Compound; Space group; Theory; Result
Sr2Au3ZnAl4; P-4m2; r²SCAN; "average net Bader charge per Sr atom 1.39 e; average net Bader charge per Au atom -2.52 e; average net Bader charge per Zn atom -0.67 e; average net Bader charge per Al atom 1.36 e"
CuZrMgSc; #99; r²SCAN; "average net Bader charge per Sc atom 1.28 e; average net Bader charge per Mg atom 1.26 e; average net Bader charge per Zr atom -0.82 e; average net Bader charge per Cu atom -1.72 e"
Ni5CeSi2; #71; r²SCAN; "average net Bader charge per Ce atom 1.50 e; average net Bader charge per Ni atom -0.39 e; average net Bader charge per Si atom 0.23 e"
Tl3Sc2InTe6; C2/m; r2SCAN+rVV10; "average net Bader charge per Tl atom 0.48 e; average net Bader charge per Sc atom 1.70 e; average net Bader charge per In atom 0.94 e; average net Bader charge per Te atom -0.96 e"
C7H2F4N2O; #14; r2SCAN+rVV10; "average net Bader charge per C atom 0.79 e; average net Bader charge per H atom 0.54 e; average net Bader charge per O atom -1.28 e; average net Bader charge per N atom -1.33 e; average net Bader charge per F atom -0.67 e"
Mn3S4; #2; r²SCAN; "average net Bader charge per Mn atom 1.31 e; average net Bader charge per S atom -0.98 e"
Zn2AsAt; #122; r2SCAN+rVV10; "average net Bader charge per Zn atom 0.58 e; average net Bader charge per As atom -0.76 e; average net Bader charge per At atom -0.40 e"
PdZnTl2F6; #123; r²SCAN; "average net Bader charge per Tl atom 0.89 e; average net Bader charge per Zn atom 1.51 e; average net Bader charge per Pd atom 1.29 e; average net Bader charge per F atom -0.77 e"
Ir2FeSr6O12; #12; r2SCAN+U; "average net Bader charge per Sr atom 1.60 e; average net Bader charge per Fe atom 1.91 e; average net Bader charge per Ir atom 1.88 e; average net Bader charge per O atom -1.27 e"
Hf2FePdCu2Al2; P-4m2; r²SCAN; "average net Bader charge per Hf atom 1.49 e; average net Bader charge per Fe atom -1.30 e; average net Bader charge per Pd atom -1.79 e; average net Bader charge per Cu atom -0.97 e; average net Bader charge per Al atom 1.03 e"
Y5In3; I4/mcm; r²SCAN; "average net Bader charge per Y atom 1.35 e; average net Bader charge per In atom -2.25 e"
Ti2N2BrCl; #25; r2SCAN+rVV10; "average net Bader charge per Ti atom 2.07 e; average net Bader charge per N atom -1.49 e; average net Bader charge per Br atom -0.54 e; average net Bader charge per Cl atom -0.63 e"
InBr3; #12; r2SCAN+rVV10; "average net Bader charge per In atom 1.53 e; average net Bader charge per Br atom -0.51 e"
Bi4O9B2; #14; r²SCAN; "average net Bader charge per Bi atom 1.99 e; average net Bader charge per B atom 2.40 e; average net Bader charge per O atom -1.42 e"
GaSr3N3; #160; r²SCAN; "average net Bader charge per Sr atom 1.42 e; average net Bader charge per Ga atom 1.27 e; average net Bader charge per N atom -1.84 e"
CoFe5Ge6; #10; r²SCAN; "average net Bader charge per Fe atom 0.16 e; average net Bader charge per Co atom -0.15 e; average net Bader charge per Ge atom -0.11 e"
Co4Cu3AgO12; #204; r2SCAN+U; "average net Bader charge per Ag atom 0.98 e; average net Bader charge per Cu atom 1.32 e; average net Bader charge per Co atom 1.60 e; average net Bader charge per O atom -0.95 e"
Ta2PuRb2O7; #139; r2SCAN+U; "average net Bader charge per Rb atom 0.85 e; average net Bader charge per Pu atom 1.93 e; average net Bader charge per Ta atom 2.87 e; average net Bader charge per O atom -1.34 e"
C6H6BrNO2; P21/c; r2SCAN+rVV10; "average net Bader charge per C atom 0.46 e; average net Bader charge per H atom 0.29 e; average net Bader charge per O atom -1.22 e; average net Bader charge per N atom -1.35 e; average net Bader charge per Br atom -0.72 e"
Al2Ga2MgBa; #164; r²SCAN; "average net Bader charge per Ba atom 1.15 e; average net Bader charge per Mg atom 1.51 e; average net Bader charge per Ga atom -1.66 e; average net Bader charge per Al atom 0.33 e"
RhYGe; #189; r²SCAN; "average net Bader charge per Y atom 1.69 e; average net Bader charge per Rh atom -0.82 e; average net Bader charge per Ge atom -0.86 e"
SrRhSi2; P21/m; r²SCAN; "average net Bader charge per Sr atom 1.33 e; average net Bader charge per Rh atom -1.12 e; average net Bader charge per Si atom -0.10 e"
IrTe6Cl3; #167; r2SCAN+rVV10; "average net Bader charge per Ir atom -0.32 e; average net Bader charge per Te atom 0.35 e; average net Bader charge per Cl atom -0.59 e"
CrCaSi2O6; #61; r2SCAN+U; "average net Bader charge per Ca atom 1.61 e; average net Bader charge per Cr atom 1.48 e; average net Bader charge per Si atom 3.32 e; average net Bader charge per O atom -1.62 e"
K3GdTe2O9; P63/mmc; r²SCAN; "average net Bader charge per K atom 0.87 e; average net Bader charge per Gd atom 2.24 e; average net Bader charge per Te atom 3.38 e; average net Bader charge per O atom -1.29 e"
PuTcF7; P21; r2SCAN+U; "average net Bader charge per Pu atom 2.44 e; average net Bader charge per Tc atom 2.45 e; average net Bader charge per F atom -0.70 e"
alpha-AgSbS2; #15; r²SCAN; "average net Bader charge per Ag atom 0.43 e; average net Bader charge per Sb atom 1.22 e; average net Bader charge per S atom -0.82 e"
ScPd3Cs2F12; #166; r²SCAN; "average net Bader charge per Cs atom 0.95 e; average net Bader charge per Pd atom 1.44 e; average net Bader charge per Sc atom 2.24 e; average net Bader charge per F atom -0.70 e"
SnPtZr6; #200; r²SCAN; "average net Bader charge per Zr atom 0.72 e; average net Bader charge per Pt atom -2.62 e; average net Bader charge per Sn atom -1.69 e"
Y2Tl3SbSe6; #12; r2SCAN+rVV10; "average net Bader charge per Tl atom 0.56 e; average net Bader charge per Y atom 1.94 e; average net Bader charge per Sb atom 1.07 e; average net Bader charge per Se atom -1.11 e"
Pd9LaSr2; #194; r²SCAN; "average net Bader charge per Sr atom 1.33 e; average net Bader charge per La atom 1.69 e; average net Bader charge per Pd atom -0.48 e"
PaHg3S2Cl6; #12; r2SCAN+rVV10; "average net Bader charge per Hg atom 0.70 e; average net Bader charge per Pa atom 2.50 e; average net Bader charge per S atom -0.40 e; average net Bader charge per Cl atom -0.64 e"